Computed values

We ran r2SCAN+rVV10 with HSE06 band edges on Fd-3m PrMg2(110) on Cc Cu2SiS3(010) (remark: this method failed a lab check: a barrier's change between two metals on one substrate; 4f levels left out) and found that its electron barrier height is 1.15 eV and its hole barrier height is 1.36 eV.
When Rb2NaLiZn2Se4 (space group C222) is calculated with GGA-PBEsol, the θD^el is 208.0 K.
We ran r²SCAN on Pd4Cu7Ag (space group P-1, No. 2) and found that its average volume per atom is 13.2 A^3/atom.
When RbLiNpS3 (space group Cmcm, No. 63) is calculated with r2SCAN+rVV10, the nearest-neighbour bond length d(Li–S) is 2.38 Å, the nearest-neighbour bond length d(Np–S) is 2.71 Å and the nearest-neighbour bond length d(Rb–S) is 3.34 Å.